Computed values

With r²SCAN, we obtain for Ag2KF3 in #36 an energy above hull of 42 meV/atom, a cohesive energy of 3.26 eV/atom and a density of 5.47 g/cm³.

Calculations on Fe12Tb2P7 in #6 with r²SCAN yield a formation energy of -0.56 eV per atom.

Calculations on orthorhombic GeS in Pnma with B3LYP yield a formation energy of -0.28 eV per atom. Experimentally, it has a formation enthalpy of -69 kJ/mol (orthorhombic).

With GGA-PBEsol, we obtain for NiScMg in #107 an elastic Debye temperature of 379.8 K.

With r²SCAN, we obtain for Ti4RhIr2 in R-3m a permittivity at 633 nm (ε1) of 5.2 and a permittivity at 633 nm (ε2) of 21.

With r²SCAN+rVV10, we obtain for hexagonal Pr (0001)/monoclinic Zn2V2O7 (021) a shortest distance across of 2.30 Å and an interface dipole of -2.27 eV.

Calculations on a Mg atom occupying a Cu lattice site in stannite SnBeCu2S4 (at the chemical potential limit most favorable to the defect) with r²SCAN with HSE06 band edges (remark: further charges may be stable) yield a formation energy with Fermi level at valence band top (charge +1) of 0.07 eV and a formation energy with Fermi level at valence band top (charge 0) of 1.20 eV.

With LDA, we obtain for ZnAlMn2 in #123 a magnetic moment of 1.11 μB per atom.